Calculated properties

Task: estimate the DFT (r2SCAN) result for DyAlO<sub>3</sub> in R-3c.
Answer: net magnetic moment 1.0 μB per atom

Task: estimate the r²SCAN+rVV10 result for a film of Fm-3m CaS(100) on I-42d ZnGeAs<sub>2</sub>(100).
Answer: work of separation 0.654 J/m², shortest distance across 2.47 Å and interface dipole -1.06 eV